## Mo3Cu (space group Immm)
DFT (LDA) results
cell volume V (Z = 2): 114.3 Å³
volume per atom: 14.28 Å³

## ZrHf3N (space group Pmn2_1, orthorhombic)
DFT-r2SCAN results
cell volume V (Z = 2): 187.1 Å³

## AlPdBa (space group Cmcm, orthorhombic)
DFT-r2SCAN results
cell volume V (Z = 4): 292.0 Å³

## MnCd2Bi3S6 (space group C2/m)
DFT-PBEsol results
remark: not the ground state
cell volume V (24 atoms): 566.2 Å³